Simulation summary

compound, symmetry, system, functional, result
Li3Cl2At, Imm2, +1.2% biaxial strain in the (001) plane, PBEsol, lowest optical-branch frequency at the BZ center (negative for an imaginary mode) 58.30 1/cm; mean high-frequency relative permittivity 3.157; directionally averaged long-wavelength refractive index 1.777
LaCuAs, No. 194, on the lattice of LaAgAs, HISS, lowest optical-branch frequency at the BZ center (negative for an imaginary mode) 83.99 1/cm
Li2RhSb, No. 216, -, SevenNet-0 (machine-learned potential), lowest optical-branch frequency at the BZ center (negative for an imaginary mode) 131.4 1/cm
Zn3S2Te, P3m1, -, PET-OMat-S+D3(BJ) (machine-learned potential), "lowest optical-branch frequency at the BZ center (negative for an imaginary mode) 39.82 1/cm; isotropic average of the lattice thermal conductivity tensor at 300 K 7.926 W/mK; in-plane (⊥ c) lattice thermal conductivity at 300 K 8.839 W/mK; c-axis lattice thermal conductivity at 300 K 6.099 W/mK; isotopically pure lattice thermal conductivity κ_pure at 300 K, averaged over x, y and z 8.199 W/mK"
RhPt5, No. 12, +3.6% uniaxial strain along [100], HSE06, lowest optical-branch frequency at the BZ center (negative for an imaginary mode) 80.89 1/cm
Ni2As, No. 129, -, PBEsol, lowest optical-branch frequency at the BZ center (negative for an imaginary mode) 73.17 1/cm
chalcopyrite AgTlSe2, -, -2.25% biaxial strain in the (100) plane, AM05, lowest optical-branch frequency at the BZ center (negative for an imaginary mode) 20.11 1/cm
RbKPtH2, No. 160, -, r2SCAN, lowest optical-branch frequency at the BZ center (negative for an imaginary mode) 73.92 1/cm; mean high-frequency relative permittivity 3.146; directionally averaged long-wavelength refractive index 1.774; double refraction (n_e − n_o) -0.092
V4GaSiC2, P-6m2, -, HSE06, lowest optical-branch frequency at the BZ center (negative for an imaginary mode) 118.3 1/cm
Ca2In3GaTe8, No. 6, -, PET-OMat-S (machine-learned potential), lowest optical-branch frequency at the BZ center (negative for an imaginary mode) 22.17 1/cm
SrLi2Al3, No. 191, -, PET-MAD-S 1.6 (machine-learned potential), lowest optical-branch frequency at the BZ center (negative for an imaginary mode) 105.5 1/cm
Tl2HgSiSe4, No. 121, +1.2% shear strain between [110] and [001], r2SCAN, lowest optical-branch frequency at the BZ center (negative for an imaginary mode) 20.83 1/cm